DFT results

## Mn3Pb (Pm-3m)
r2SCAN results
remark: not the ground state
volume of the unit cell: 72.93 Å³
number of formula units Z: 1

## rhombohedral Li₂PdCl₆ (No. 148)
vdW-DF-cx results
volume of the unit cell (hexagonal axes, Z = 3): 556.5 Å³

## orthorhombic MnGaSi (No. 62)
HSE06 results
volume of the unit cell (12 atoms): 143.5 Å³

## In2Ga2AsSbP2 (Pm)
HISS results
volume of the unit cell: 201.1 Å³
number of formula units Z: 1

## orthorhombic In₂V₂O₇ (No. 62)
r2SCAN+U+rVV10 results
volume of the unit cell (44 atoms): 475.2 Å³

## orthorhombic BaSi2 (Pnma)
PBEsol results
volume of the unit cell (24 atoms): 665.7 Å³

## monoclinic BaMgPtO₃ (No. 12)
MACE-MPA-0 (machine-learned potential) results
volume of the unit cell (Z = 4): 370.6 Å³

## Ru4Pd2Ni2Si7Ge (Cm)
HSE06 results
volume of the unit cell (32 atoms): 430.0 Å³
volume per atom: 13.44 Å³